DFT results

compound, theory, remark, Kubo-Greenwood resistivity at 300 K [μΩ cm]
"melt-quenched amorphous Ti-P-Al (18 at.% P and 17 at.% Al, balance Ti)", r²SCAN, a learned potential made the glass, 210
"glassy Ni-B-P (29 at.% B and 23 at.% P, balance Ni)", r²SCAN, a learned potential made the glass, 210
"melt-quenched amorphous Zr-B-Nb (22 at.% B and 11 at.% Nb, balance Zr)", r²SCAN, a learned potential made the glass, 169
amorphous Ni61Au22P17, r²SCAN, a learned potential made the glass; the alloy has partly unmixed, 111
amorphous Zr47Cu31Al13Ni9, r²SCAN, a learned potential made the glass, 172
amorphous Zr77Ni9P8Ta6, r²SCAN, a learned potential made the glass, 162